First-principles data

- BSe in C2/m, #12: HSE06+D3 unit cell volume 378.2 Å³, number of atoms in the cell 24
- ScGa2YN4 in Pmm2, #25: PBEsol volume of the unit cell 108.7 Å³, number of formula units Z 1